{"compound": "Ta5W3", "space_group": "P4/mmm", "system": "(103) surface", "method": "r2SCAN", "work function [eV]": 4.5}
{"compound": "(110) Ni₃Te₂Se₄ surface", "space_group": "C2/m, #12", "system": "10.8 Å thick film", "method": "PBEsol", "work function [eV]": 5.1}
{"compound": "(010) platinum pyrophosphate surface", "space_group": "P2₁/c, #14", "system": "outermost layer a half layer of Pt, subsurface O", "method": "r2SCAN", "work function [eV]": 7.9}
{"compound": "(310) Mg₂FeIr₅B₂ surface", "space_group": "P4/mbm, #127", "system": "outermost layer Mg, subsurface Mg and B", "method": "r2SCAN", "work function [eV]": 4.8}
{"compound": "(011) TaMo₃B₂C₂ surface", "space_group": "Amm2, #38", "system": "outermost layer Ta, subsurface C", "method": "r2SCAN", "work function [eV]": 4.3}
{"compound": "(100) HoIrSi₂ surface", "space_group": "Cmcm, #63", "method": "r2SCAN", "work function [eV]": 4.3}
{"compound": "(112) MgZr₅Ru₆ surface", "space_group": "Immm, #71", "method": "r2SCAN", "work function [eV]": 3.9}
{"compound": "BiSnNb2S4", "space_group": "P21/c", "system": "(100) surface", "method": "r²SCAN+rVV10", "work function [eV]": 6.2}
{"compound": "Co4SnSb12", "space_group": "Im-3", "system": "(211) surface, ending in Co2SnSb2 over 2 Sb", "method": "r2SCAN", "work function [eV]": 4.4}
{"compound": "(111) Heusler YCu₂In surface", "space_group": "Fm3̄m, #225", "system": "outermost layer Cu, subsurface In", "method": "r2SCAN", "work function [eV]": 4.1}
{"compound": "ScZr5Rh6", "space_group": "Cmmm", "system": "(010) surface, 6.9 Å film", "method": "HSE06", "work function [eV]": 4.0}
{"compound": "(100) Fe₂Rh₄ZnGa surface", "space_group": "P4/mmm, #123", "system": "outermost layer FeRh₂Zn, subsurface FeRh₂Ga", "method": "r2SCAN", "work function [eV]": 4.6}